First-principles data

## BaMn2As2 (barium manganese arsenide) in I4/mmm
DFT-r2SCAN results
magnitude of C_Q(Mn): 17.7 MHz
highest nuclear quadrupole resonance frequency of manganese: 5.32 MHz
V_zz(As): -1.07 ×10²¹ V/m²
electric field gradient asymmetry η at the arsenic nucleus: 0.00
magnitude of C_Q(As): 8.05 MHz
highest nuclear quadrupole resonance frequency of arsenic: 4.03 MHz

## amorphous Hf70Ba18Ti12 oxide
r2SCAN+rVV10 results
remark: a learned potential made the glass; this method failed its lab check; its conductivities tend to be low
k_AF (T = 600 K): 0.797 W/(m·K)

## ErRhB4 (erbium rhodium boride) in Pbam
DFT-r2SCAN results
density of states at the Fermi energy: 0.22 per eV per atom

## CsBaBr3 (cesium barium bromide) in Pnma
DFT-PBEsol results
directionally averaged hole effective mass (harmonic mean): 1.495 mₑ
isotropic shear modulus μ (Hill approximation): 6.22 GPa
aggregate Young's modulus Y (VRH): 16.35 GPa
ν (Hill average): 0.314
polycrystalline longitudinal sound velocity: 2.326 km s⁻¹

## Pm-3n Nb3Pt(110) on Fm-3m PbS(110)
r2SCAN+rVV10 results
closest atomic contact across the interface: 2.44 angstrom

## CaAg2S2 (calcium silver sulfide) in P-3m1, under 20 GPa pressure
TASK results
directionally averaged hole effective mass (harmonic mean): 0.538 mₑ
median optical transition energy E_med: 6.792 eV

## Mo-Rh-Pd compound MoRhPd2 in R3m
DFT-r2SCAN results
ε_2^inter(0.5 eV): 122
ε_2^inter(0.75 eV): 75
ε_2^inter(1 eV): 60
ε_2^inter(1.25 eV): 54
ε_2^inter(1.5 eV): 45
ε_2^inter(2 eV): 32

## C10H9CuN3O6PV in P-1
r2SCAN+rVV10 results
Curie–Weiss θ: 0.67 K

## Li2Mo3Se4 (lithium molybdenum selenide) in P1
r2SCANh results
formation enthalpy: -0.94 eV atom⁻¹

## NbMoB2 in Pmc21
DFT-r2SCAN results
density of states at the Fermi energy: 0.43 per eV per atom

## Sr2ZnNSb in P21/m
DFT-PBEsol results
directionally averaged hole effective mass (harmonic mean): 0.180 mₑ

## Ac2PtO4 (actinium platinum oxide) in Cmce
DFT-r2SCAN results
volume: 16.5 Å³ per atom

## TiPt2S6 (titanium platinum sulfide) in R-3
HSE06+D3 results
calculated E_g: 1.85 eV

## Hf-Co-Rh-Bi compound Hf2CoRhBi2 in Pm
r2SCAN + SOC results
valence-band spin splitting: 0.00 meV
k-linear spin-splitting coefficient of the valence band: 0.11 eV Å
conduction-band spin splitting Δ_c: 9 meV
conduction-band spin-splitting constant α: 0.14 eV Å

## Al2Si34C35O in Pm
derived from HSE06, and from the study of doping limits (r2SCAN, against HSE06's band edges) results
Fermi energy range ΔE_F between the two doping limits: 0.72 eV

## Nb7Mo in P4/mmm, -0.75% biaxial strain in the (110) plane
DFT-r2SCAN results
a: 3.280 angstrom
lattice parameter c: 13.07 angstrom
crystal density: 8.814 g cm⁻³
⟨d_NN⟩: 2.803 angstrom
minimum first-shell distance around Nb: 2.778 angstrom
maximum distance from Nb to its first-shell neighbors: 3.318 angstrom